Calculated properties

Crystal	Space group	Case	Theory	Remark	Result
ScSeS	C2/m	electrons	r2SCAN + spin-orbit coupling	The undoped crystal's own electrons and holes change the coefficient by 10 μV/K or more up to 10¹⁹ per cm³ at 600 K and up to 10²⁰ at 900 K, and the second set's often at heavier doping and lower temperature too. Those values hang on the gap, and on giving electrons and holes the same relaxation time. r2SCAN usually makes a gap too narrow. HSE06 gives these bands a gap of 0.89 eV	Seebeck coefficient at 300 K and a carrier concentration of 1e+18 cm⁻³ -487 μV K⁻¹; Seebeck coefficient at 300 K and a carrier concentration of 1e+19 cm⁻³ -293 μV K⁻¹; Seebeck coefficient at 300 K and a carrier concentration of 1e+20 cm⁻³ -120 μV K⁻¹; Seebeck coefficient at 300 K and a carrier concentration of 1e+21 cm⁻³ -34 μV K⁻¹
Sn₄Au₂Ni	R-3m, rhombohedral	-	r²SCAN	-	ΔH_f -0.09 eV atom⁻¹
C₁₃H₁₃NO	P-1, triclinic	-	r2SCAN+rVV10	-	average partial charge on carbon by Bader partitioning 0.07 e; average partial charge on hydrogen by Bader partitioning 0.12 e; average partial charge on oxygen by Bader partitioning -1.24 e; average partial charge on nitrogen by Bader partitioning -1.20 e
MgSnN₂ (magnesium tin nitride)	I-42d, tetragonal	-	HSE06	-	electronic contribution to the dielectric constant 5.29; real part of the refractive index 2.30; birefringence 0.076; sub-gap reflectivity R 0.155; electronic contribution to the polarizability 7.84 Å³ per formula unit
BaSnGe3O9	P-6c2	-	r2SCAN shifted to the HSE06 gap	-	real part of the refractive index at 589 nm with the electric field perpendicular to c 1.73; real part of the refractive index for E ∥ c at 589 nm 1.72
PtS2	P63mc	-	r2SCAN+rVV10	-	density of states effective mass for electrons 1.2 mₑ; effective density of states for electrons at T = 300 K 3.1e+19 cm^-3; gap to the next-higher conduction band 0.80 eV; effective mass of holes 1.9 mₑ; hole density-of-states effective mass 8.1 mₑ; valence band effective density of states N_v at 300 K 5.8e+20 cm^-3
SrGeTeO₆	P312, trigonal	temperature: 300	Boltzmann equation in the hybrid HSE06	-	orientationally averaged κ_ph at T = 300 K from the BTE with HSE06 force constants 10.15 W/m·K; HSE06-BTE phonon thermal conductivity at 300 K, minimised over all directions 5.50 W/m·K; max/min LTC anisotropy at 300 K (DFT-HSE06 + BTE) 2.27; mean relative phonon linewidth at 300 K (BTE, HSE06) 1.04 %; proportion of lattice thermal conductivity due to interband phonon tunnelling at 300 K (Boltzmann transport, HSE06) 1.98 %
CrSbTe₄	C2/m, monoclinic	-	r2SCAN+rVV10	metallic, and in good metals electrons carry most of the heat	bulk-to-shear modulus ratio 3.25; longitudinal sound velocity v_L 2.93 km s⁻¹; transverse sound velocity 1.37 km s⁻¹; average speed of sound 1.54 km s⁻¹; Debye temperature θ_D 149 K; amorphous limit of the lattice thermal conductivity 0.33 W/m·K
KPbPO4	Pnma	-	r²SCAN	-	V_zz at the K nucleus 1.38 ×10²¹ V/m²; η_Q(K) 0.54; K quadrupolar coupling constant C_Q (absolute value) 2.01 MHz; highest NQR transition frequency for K 1.05 MHz; V_zz at the Pb nucleus -13.1 ×10²¹ V/m²; η_Q(Pb) 0.88
MgCO₃·5H₂O	P1, triclinic	-	r2SCAN+rVV10	-	mass density 1.76 g/cc; formation energy ΔE_cp relative to the most competing phases 23 meV atom⁻¹; cohesive energy of the solid 4.13 eV atom⁻¹
WO₃ (tungstia)	P-42₁m, tetragonal	O vacancy (V_O), atomic position 4e: 0.24, 0.74, 0.51	DD-RSH-CAM	further charges may be stable; The perfect crystal gains by a distortion that a defect or a carrier set off in another calculation, so it is probably unstable at 0 K, and these numbers are for the undistorted form	(2+/+) charge transition level above the VBM 3.35 eV; (2+/+) charge transition level below the CBM 0.04 eV; (+/0) charge transition level above the VBM 3.38 eV; donor ionization energy (+/0) 0.01 eV
Sn₃PtPd₄Ba₂	P-4m2, tetragonal	-	r²SCAN	-	bare conduction-electron plasma energy E_p 4.41 eV; minimum unscreened plasma energy over polarizations 2.70 eV; lowest-energy plasmon 11.23 eV; negative of the ratio of the real to the imaginary part of the permittivity at 633 nm 0.39; solar absorptance α_s (opaque) 39 %; light transmittance τ_v of a 10 nm layer 38 %
BiPO4	P21/m	holes	HSE06 + spin-orbit coupling	-	Seebeck coefficient at 600 K and a carrier concentration of 1e+18 cm⁻³ 652 μV K⁻¹; Seebeck coefficient at 600 K and a carrier concentration of 1e+19 cm⁻³ 455 μV K⁻¹; Seebeck coefficient at 600 K and a carrier concentration of 1e+20 cm⁻³ 263 μV K⁻¹; Seebeck coefficient at 600 K and a carrier concentration of 1e+21 cm⁻³ 117 μV K⁻¹
Al₂Ga₂Ce	I4/mmm, tetragonal	-	r²SCAN	-	interband ε_2 averaged over 800–2500 nm 38
Ni2RhPt8	C2/m	-	r²SCAN	-	V_zz at the Ni nucleus 3.90 ×10²¹ V/m²; η_Q(Ni) 0.62; Ni quadrupolar coupling constant C_Q (absolute value) 15.3 MHz; highest NQR transition frequency for Ni 8.10 MHz; V_zz at the Rh nucleus 0.87 ×10²¹ V/m²
Mo₂P₃O₁₂	P-1, triclinic	-	r2SCAN+U	-	energy above the convex hull 14 meV atom⁻¹; mass density 3.36 g/cc